{"formula": "silver gold sulfide (AgAuS4)", "sg": "P2/c", "case": "at 600 K", "xc": "r²SCAN", "median group velocity of heat-carrying phonons along the direction of highest thermal conductivity [km/s]": 1.5, "median lifetime of phonons carrying heat along the best-conducting direction [ps]": 7.6}
{"formula": "Mg4P6ON12", "sg": "I-43m", "case": "at 600 K", "xc": "r²SCAN", "median v_g of heat-carrying phonons [km/s]": 4.9}
{"formula": "gallium(III) telluride (Ga2Te3)", "sg": "Imm2", "case": "at 300 K", "xc": "r2SCAN+rVV10", "median speed of the phonons responsible for heat conduction along the hardest heat-flow direction [km/s]": 1.0, "median lifetime of heat-carrying phonons along the direction of lowest thermal conductivity [ps]": 25}
{"formula": "AlAgSi3O8", "sg": "P-1", "case": "at 300 K", "xc": "r²SCAN", "median v_g of heat-carrying phonons [km/s]": 1.9}